Calculated properties

Calculations on PdPtS2 (Pmmm, No. 47) (temperature: 300) with Boltzmann equation in PET-MAD, on a structure that the potential relaxed and DFT didn't yield a mean lattice thermal conductivity κL at 300 K (BTE, machine learning potential) of 44.27 W/m-K, a phonon thermal conductivity in the direction of highest conductivity at 300 K from Boltzmann transport calculations with an ML potential of 55.51 W/m-K, a lowest principal lattice thermal conductivity (LTC) at 300 K from a phonon BTE calculation with a machine learning potential (MLP) of 36.63 W/m-K, a lattice thermal conductivity anisotropy ratio κ_max/κ_min at 300 K (BTE, machine-learned potential) of 1.52, a mean lattice contribution to the thermal conductivity at 300 K with all elements monoisotopic (Boltzmann equation, machine-learnt potential) of 47.23 W/m-K and a mean relative phonon linewidth at 300 K (BTE, machine-learning potential) of 0.3 %.
With Boltzmann equation in PET-MAD, on a structure that the potential relaxed and DFT didn't, we obtain for orthorhombic perovskite bismuth indate (Pna2_1, No. 33) (temperature: 300) a mean lattice thermal conductivity κL at 300 K (BTE, machine learning potential) of 3.56 W/m-K, a phonon thermal conductivity in the direction of highest conductivity at 300 K from Boltzmann transport calculations with an ML potential of 3.88 W/m-K, a lowest principal lattice thermal conductivity (LTC) at 300 K from a phonon BTE calculation with a machine learning potential (MLP) of 3.28 W/m-K, a lattice thermal conductivity anisotropy ratio κ_max/κ_min at 300 K (BTE, machine-learned potential) of 1.18, a mean lattice contribution to the thermal conductivity at 300 K with all elements monoisotopic (Boltzmann equation, machine-learnt potential) of 3.56 W/m-K and a mean relative phonon linewidth at 300 K (BTE, machine-learning potential) of 3.7 %.
Calculations on TaVFe4Al2 (P4/mmm, No. 123) (temperature: 300) with Boltzmann equation in PET-OMat (on a structure that the potential relaxed and DFT didn't) yield a mean lattice thermal conductivity κL at 300 K (BTE, machine learning potential) of 24.50 W/m-K, a phonon thermal conductivity in the direction of highest conductivity at 300 K from Boltzmann transport calculations with an ML potential of 26.30 W/m-K, a lowest principal lattice thermal conductivity (LTC) at 300 K from a phonon BTE calculation with a machine learning potential (MLP) of 20.8 W/m-K, a lattice thermal conductivity anisotropy ratio κ_max/κ_min at 300 K (BTE, machine-learned potential) of 1.26, a mean lattice contribution to the thermal conductivity at 300 K with all elements monoisotopic (Boltzmann equation, machine-learnt potential) of 25.00 W/m-K and a mean relative phonon linewidth at 300 K (BTE, machine-learning potential) of 0.3 %.
Calculations on Li2CaSiS4 (I-42m, No. 121) (temperature: 300) with Boltzmann equation in PET-MAD, on a structure that the potential relaxed and DFT didn't yield a mean lattice thermal conductivity κL at 300 K (BTE, machine learning potential) of 2.55 W/m-K, a phonon thermal conductivity in the direction of highest conductivity at 300 K from Boltzmann transport calculations with an ML potential of 2.80 W/m-K, a lowest principal lattice thermal conductivity (LTC) at 300 K from a phonon BTE calculation with a machine learning potential (MLP) of 2.05 W/m-K, a lattice thermal conductivity anisotropy ratio κ_max/κ_min at 300 K (BTE, machine-learned potential) of 1.36, a mean lattice contribution to the thermal conductivity at 300 K with all elements monoisotopic (Boltzmann equation, machine-learnt potential) of 2.59 W/m-K and a mean relative phonon linewidth at 300 K (BTE, machine-learning potential) of 3.1 %.
With Boltzmann equation in PET-OMAD, on a structure that the potential relaxed and DFT didn't, we obtain for silver tantalate (AgTaO3) (R-3c, No. 167) (temperature: 300) a mean lattice thermal conductivity κL at 300 K (BTE, machine learning potential) of 4.53 W/m-K, a phonon thermal conductivity in the direction of highest conductivity at 300 K from Boltzmann transport calculations with an ML potential of 4.89 W/m-K, a lowest principal lattice thermal conductivity (LTC) at 300 K from a phonon BTE calculation with a machine learning potential (MLP) of 4.35 W/m-K, a lattice thermal conductivity anisotropy ratio κ_max/κ_min at 300 K (BTE, machine-learned potential) of 1.12, a mean lattice contribution to the thermal conductivity at 300 K with all elements monoisotopic (Boltzmann equation, machine-learnt potential) of 4.54 W/m-K and a mean relative phonon linewidth at 300 K (BTE, machine-learning potential) of 4.7 %.
With Boltzmann equation in PET-MAD (on a structure that the potential relaxed and DFT didn't), we obtain for GaAlN2 (R3m, No. 160) (temperature: 300) a mean lattice thermal conductivity κL at 300 K (BTE, machine learning potential) of 107.3 W/m-K, a mean lattice contribution to the thermal conductivity at 300 K with all elements monoisotopic (Boltzmann equation, machine-learnt potential) of 117.7 W/m-K, a mean relative phonon linewidth at 300 K (BTE, machine-learning potential) of 0.2 % and a phonon mean free path at 50% cumulative lattice thermal conductivity at 300 K (BTE, machine-learning potential) of 166.6 nm.
With Boltzmann equation in PET-MAD, on a structure that the potential relaxed and DFT didn't, we obtain for RbRhO2 (R-3m) (temperature: 300) a mean lattice thermal conductivity κL at 300 K (BTE, machine learning potential) of 26.82 W/m-K, a phonon thermal conductivity in the direction of highest conductivity at 300 K from Boltzmann transport calculations with an ML potential of 34.15 W/m-K, a lowest principal lattice thermal conductivity (LTC) at 300 K from a phonon BTE calculation with a machine learning potential (MLP) of 12.16 W/m-K, a lattice thermal conductivity anisotropy ratio κ_max/κ_min at 300 K (BTE, machine-learned potential) of 2.81, a mean lattice contribution to the thermal conductivity at 300 K with all elements monoisotopic (Boltzmann equation, machine-learnt potential) of 27.47 W/m-K and a mean relative phonon linewidth at 300 K (BTE, machine-learning potential) of 0.6 %.
With Boltzmann equation in PET-MAD, on a structure that the potential relaxed and DFT didn't, we obtain for LaBiO4 (C2/c, No. 15) (temperature: 300) a mean lattice thermal conductivity κL at 300 K (BTE, machine learning potential) of 3.95 W/m-K, a phonon thermal conductivity in the direction of highest conductivity at 300 K from Boltzmann transport calculations with an ML potential of 4.72 W/m-K, a lowest principal lattice thermal conductivity (LTC) at 300 K from a phonon BTE calculation with a machine learning potential (MLP) of 3.39 W/m-K, a lattice thermal conductivity anisotropy ratio κ_max/κ_min at 300 K (BTE, machine-learned potential) of 1.39, a mean lattice contribution to the thermal conductivity at 300 K with all elements monoisotopic (Boltzmann equation, machine-learnt potential) of 3.95 W/m-K and a mean relative phonon linewidth at 300 K (BTE, machine-learning potential) of 3.1 %.
Calculations on BaPt3Se4 (P4/m, No. 83) (temperature: 300) with Boltzmann equation in PET-MAD, on a structure that the potential relaxed and DFT didn't yield a mean lattice thermal conductivity κL at 300 K (BTE, machine learning potential) of 6.41 W/m-K, a phonon thermal conductivity in the direction of highest conductivity at 300 K from Boltzmann transport calculations with an ML potential of 11.14 W/m-K, a lowest principal lattice thermal conductivity (LTC) at 300 K from a phonon BTE calculation with a machine learning potential (MLP) of 4.04 W/m-K, a lattice thermal conductivity anisotropy ratio κ_max/κ_min at 300 K (BTE, machine-learned potential) of 2.76, a mean lattice contribution to the thermal conductivity at 300 K with all elements monoisotopic (Boltzmann equation, machine-learnt potential) of 6.54 W/m-K and a mean relative phonon linewidth at 300 K (BTE, machine-learning potential) of 0.7 %.
With Boltzmann equation in PET-MAD (on a structure that the potential relaxed and DFT didn't), we obtain for CdTiP2O8 (C2/m, No. 12) (temperature: 300) a mean lattice thermal conductivity κL at 300 K (BTE, machine learning potential) of 2.80 W/m-K, a phonon thermal conductivity in the direction of highest conductivity at 300 K from Boltzmann transport calculations with an ML potential of 3.50 W/m-K, a lowest principal lattice thermal conductivity (LTC) at 300 K from a phonon BTE calculation with a machine learning potential (MLP) of 1.60 W/m-K, a lattice thermal conductivity anisotropy ratio κ_max/κ_min at 300 K (BTE, machine-learned potential) of 2.24, a mean lattice contribution to the thermal conductivity at 300 K with all elements monoisotopic (Boltzmann equation, machine-learnt potential) of 2.90 W/m-K and a mean relative phonon linewidth at 300 K (BTE, machine-learning potential) of 3.5 %.
With Boltzmann equation in PET-MAD, on a structure that the potential relaxed and DFT didn't, we obtain for Sr3SnSiSe7 (P6_3, No. 173) (temperature: 300) a mean lattice thermal conductivity κL at 300 K (BTE, machine learning potential) of 0.95 W/m-K, a phonon thermal conductivity in the direction of highest conductivity at 300 K from Boltzmann transport calculations with an ML potential of 1.61 W/m-K, a lowest principal lattice thermal conductivity (LTC) at 300 K from a phonon BTE calculation with a machine learning potential (MLP) of 0.63 W/m-K, a lattice thermal conductivity anisotropy ratio κ_max/κ_min at 300 K (BTE, machine-learned potential) of 2.57, a mean lattice contribution to the thermal conductivity at 300 K with all elements monoisotopic (Boltzmann equation, machine-learnt potential) of 1.05 W/m-K and a mean relative phonon linewidth at 300 K (BTE, machine-learning potential) of 3.0 %.
Calculations on CsTaMoN4 (P6_3, No. 173) (temperature: 300) with Boltzmann equation in PET-OMAD, on a structure that the potential relaxed and DFT didn't yield a mean lattice thermal conductivity κL at 300 K (BTE, machine learning potential) of 1.42 W/m-K, a phonon thermal conductivity in the direction of highest conductivity at 300 K from Boltzmann transport calculations with an ML potential of 2.06 W/m-K, a lowest principal lattice thermal conductivity (LTC) at 300 K from a phonon BTE calculation with a machine learning potential (MLP) of 1.10 W/m-K, a lattice thermal conductivity anisotropy ratio κ_max/κ_min at 300 K (BTE, machine-learned potential) of 1.87, a mean lattice contribution to the thermal conductivity at 300 K with all elements monoisotopic (Boltzmann equation, machine-learnt potential) of 1.45 W/m-K and a mean relative phonon linewidth at 300 K (BTE, machine-learning potential) of 6.7 %.
Calculations on K3InP2 (Pccm, No. 49) (temperature: 300) with Boltzmann equation in PET-MAD, on a structure that the potential relaxed and DFT didn't yield a mean lattice thermal conductivity κL at 300 K (BTE, machine learning potential) of 0.99 W/m-K, a phonon thermal conductivity in the direction of highest conductivity at 300 K from Boltzmann transport calculations with an ML potential of 1.12 W/m-K, a lowest principal lattice thermal conductivity (LTC) at 300 K from a phonon BTE calculation with a machine learning potential (MLP) of 0.88 W/m-K, a lattice thermal conductivity anisotropy ratio κ_max/κ_min at 300 K (BTE, machine-learned potential) of 1.27, a mean lattice contribution to the thermal conductivity at 300 K with all elements monoisotopic (Boltzmann equation, machine-learnt potential) of 0.99 W/m-K and a mean relative phonon linewidth at 300 K (BTE, machine-learning potential) of 4.5 %.
Calculations on La2Th2O4Te3 (I4/mmm, No. 139) (temperature: 300) with Boltzmann equation in PET-MAD, on a structure that the potential relaxed and DFT didn't yield a mean lattice thermal conductivity κL at 300 K (BTE, machine learning potential) of 5.88 W/m-K, a phonon thermal conductivity in the direction of highest conductivity at 300 K from Boltzmann transport calculations with an ML potential of 8.30 W/m-K, a lowest principal lattice thermal conductivity (LTC) at 300 K from a phonon BTE calculation with a machine learning potential (MLP) of 1.04 W/m-K, a lattice thermal conductivity anisotropy ratio κ_max/κ_min at 300 K (BTE, machine-learned potential) of 7.96, a mean lattice contribution to the thermal conductivity at 300 K with all elements monoisotopic (Boltzmann equation, machine-learnt potential) of 6.02 W/m-K and a mean relative phonon linewidth at 300 K (BTE, machine-learning potential) of 1.2 %.
With Boltzmann equation in PET-MAD, on a structure that the potential relaxed and DFT didn't, we obtain for CaSc2S4 (P-31m) (temperature: 300) a mean lattice thermal conductivity κL at 300 K (BTE, machine learning potential) of 4.37 W/m-K, a phonon thermal conductivity in the direction of highest conductivity at 300 K from Boltzmann transport calculations with an ML potential of 5.42 W/m-K, a lowest principal lattice thermal conductivity (LTC) at 300 K from a phonon BTE calculation with a machine learning potential (MLP) of 2.26 W/m-K, a lattice thermal conductivity anisotropy ratio κ_max/κ_min at 300 K (BTE, machine-learned potential) of 2.40, a mean lattice contribution to the thermal conductivity at 300 K with all elements monoisotopic (Boltzmann equation, machine-learnt potential) of 4.39 W/m-K and a mean relative phonon linewidth at 300 K (BTE, machine-learning potential) of 1.2 %.
With Boltzmann equation in PET-MAD, on a structure that the potential relaxed and DFT didn't, we obtain for CuGa2Ge2P5 (C2, No. 5) (temperature: 300) a mean lattice thermal conductivity κL at 300 K (BTE, machine learning potential) of 33.60 W/m-K, a phonon thermal conductivity in the direction of highest conductivity at 300 K from Boltzmann transport calculations with an ML potential of 35.30 W/m-K, a lowest principal lattice thermal conductivity (LTC) at 300 K from a phonon BTE calculation with a machine learning potential (MLP) of 32.41 W/m-K, a lattice thermal conductivity anisotropy ratio κ_max/κ_min at 300 K (BTE, machine-learned potential) of 1.09, a mean lattice contribution to the thermal conductivity at 300 K with all elements monoisotopic (Boltzmann equation, machine-learnt potential) of 35.19 W/m-K and a mean relative phonon linewidth at 300 K (BTE, machine-learning potential) of 0.8 %.
With Boltzmann equation in PET-OMat, on a structure that the potential relaxed and DFT didn't, we obtain for cesium diuranate (Cs2U2O7) (C2/m, No. 12) (temperature: 300) a mean lattice thermal conductivity κL at 300 K (BTE, machine learning potential) of 1.31 W/m-K, a phonon thermal conductivity in the direction of highest conductivity at 300 K from Boltzmann transport calculations with an ML potential of 1.85 W/m-K, a lowest principal lattice thermal conductivity (LTC) at 300 K from a phonon BTE calculation with a machine learning potential (MLP) of 0.67 W/m-K, a lattice thermal conductivity anisotropy ratio κ_max/κ_min at 300 K (BTE, machine-learned potential) of 2.76, a mean lattice contribution to the thermal conductivity at 300 K with all elements monoisotopic (Boltzmann equation, machine-learnt potential) of 1.31 W/m-K and a mean relative phonon linewidth at 300 K (BTE, machine-learning potential) of 4.2 %.
Calculations on NaTa(BO3)2 (R-3, No. 148) (temperature: 300) with Boltzmann equation in PET-MAD, on a structure that the potential relaxed and DFT didn't yield a mean lattice thermal conductivity κL at 300 K (BTE, machine learning potential) of 6.43 W/m-K, a phonon thermal conductivity in the direction of highest conductivity at 300 K from Boltzmann transport calculations with an ML potential of 8.36 W/m-K, a lowest principal lattice thermal conductivity (LTC) at 300 K from a phonon BTE calculation with a machine learning potential (MLP) of 2.56 W/m-K, a lattice thermal conductivity anisotropy ratio κ_max/κ_min at 300 K (BTE, machine-learned potential) of 3.27, a mean lattice contribution to the thermal conductivity at 300 K with all elements monoisotopic (Boltzmann equation, machine-learnt potential) of 6.48 W/m-K and a mean relative phonon linewidth at 300 K (BTE, machine-learning potential) of 2.5 %.
With Boltzmann equation in PET-MAD, on a structure that the potential relaxed and DFT didn't, we obtain for TlLu2Ga3O9 (P6_3cm, No. 185) (temperature: 300) a mean lattice thermal conductivity κL at 300 K (BTE, machine learning potential) of 9.68 W/m-K, a phonon thermal conductivity in the direction of highest conductivity at 300 K from Boltzmann transport calculations with an ML potential of 11.35 W/m-K, a lowest principal lattice thermal conductivity (LTC) at 300 K from a phonon BTE calculation with a machine learning potential (MLP) of 8.84 W/m-K, a lattice thermal conductivity anisotropy ratio κ_max/κ_min at 300 K (BTE, machine-learned potential) of 1.28, a mean lattice contribution to the thermal conductivity at 300 K with all elements monoisotopic (Boltzmann equation, machine-learnt potential) of 9.81 W/m-K and a mean relative phonon linewidth at 300 K (BTE, machine-learning potential) of 2.4 %.
With Boltzmann equation in PET-MAD (on a structure that the potential relaxed and DFT didn't), we obtain for BiAl2Te2 (P-3m1, No. 164) (temperature: 300) a mean lattice thermal conductivity κL at 300 K (BTE, machine learning potential) of 7.60 W/m-K, a phonon thermal conductivity in the direction of highest conductivity at 300 K from Boltzmann transport calculations with an ML potential of 11.30 W/m-K, a lowest principal lattice thermal conductivity (LTC) at 300 K from a phonon BTE calculation with a machine learning potential (MLP) of 0.20 W/m-K, a lattice thermal conductivity anisotropy ratio κ_max/κ_min at 300 K (BTE, machine-learned potential) of 61.89, a mean lattice contribution to the thermal conductivity at 300 K with all elements monoisotopic (Boltzmann equation, machine-learnt potential) of 8.20 W/m-K and a mean relative phonon linewidth at 300 K (BTE, machine-learning potential) of 0.8 %.
Calculations on CaZnAsF (P4/nmm) (temperature: 300) with Boltzmann equation in PET-MAD, on a structure that the potential relaxed and DFT didn't yield a mean lattice thermal conductivity κL at 300 K (BTE, machine learning potential) of 2.91 W/m-K, a phonon thermal conductivity in the direction of highest conductivity at 300 K from Boltzmann transport calculations with an ML potential of 3.46 W/m-K, a lowest principal lattice thermal conductivity (LTC) at 300 K from a phonon BTE calculation with a machine learning potential (MLP) of 1.81 W/m-K, a lattice thermal conductivity anisotropy ratio κ_max/κ_min at 300 K (BTE, machine-learned potential) of 1.91, a mean lattice contribution to the thermal conductivity at 300 K with all elements monoisotopic (Boltzmann equation, machine-learnt potential) of 2.92 W/m-K and a mean relative phonon linewidth at 300 K (BTE, machine-learning potential) of 3.0 %.
With Boltzmann equation in PET-MAD, on a structure that the potential relaxed and DFT didn't, we obtain for GaRhO3 (P6_3/mmc, No. 194) (temperature: 300, grain: 20) a mean lattice thermal conductivity κL at 300 K (BTE, machine learning potential) of 58.85 W/m-K, a phonon thermal conductivity in the direction of highest conductivity at 300 K from Boltzmann transport calculations with an ML potential of 75.50 W/m-K, a lowest principal lattice thermal conductivity (LTC) at 300 K from a phonon BTE calculation with a machine learning potential (MLP) of 25.55 W/m-K, a lattice thermal conductivity anisotropy ratio κ_max/κ_min at 300 K (BTE, machine-learned potential) of 2.95, a mean lattice contribution to the thermal conductivity at 300 K with all elements monoisotopic (Boltzmann equation, machine-learnt potential) of 60.08 W/m-K and a mean relative phonon linewidth at 300 K (BTE, machine-learning potential) of 0.6 %.
Calculations on LuScP2O8 (P2/c, No. 13) (temperature: 300) with Boltzmann equation in PET-MAD, on a structure that the potential relaxed and DFT didn't yield a mean lattice thermal conductivity κL at 300 K (BTE, machine learning potential) of 7.54 W/m-K, a phonon thermal conductivity in the direction of highest conductivity at 300 K from Boltzmann transport calculations with an ML potential of 9.98 W/m-K, a lowest principal lattice thermal conductivity (LTC) at 300 K from a phonon BTE calculation with a machine learning potential (MLP) of 6.13 W/m-K, a lattice thermal conductivity anisotropy ratio κ_max/κ_min at 300 K (BTE, machine-learned potential) of 1.63, a mean lattice contribution to the thermal conductivity at 300 K with all elements monoisotopic (Boltzmann equation, machine-learnt potential) of 7.55 W/m-K and a mean relative phonon linewidth at 300 K (BTE, machine-learning potential) of 1.3 %.
Calculations on Th2N2Se (P-3m1, No. 164) (temperature: 300) with Boltzmann equation in PET-MAD, on a structure that the potential relaxed and DFT didn't yield a mean lattice thermal conductivity κL at 300 K (BTE, machine learning potential) of 10.23 W/m-K, a phonon thermal conductivity in the direction of highest conductivity at 300 K from Boltzmann transport calculations with an ML potential of 12.30 W/m-K, a lowest principal lattice thermal conductivity (LTC) at 300 K from a phonon BTE calculation with a machine learning potential (MLP) of 6.10 W/m-K, a lattice thermal conductivity anisotropy ratio κ_max/κ_min at 300 K (BTE, machine-learned potential) of 2.02, a mean lattice contribution to the thermal conductivity at 300 K with all elements monoisotopic (Boltzmann equation, machine-learnt potential) of 10.44 W/m-K and a mean relative phonon linewidth at 300 K (BTE, machine-learning potential) of 0.9 %.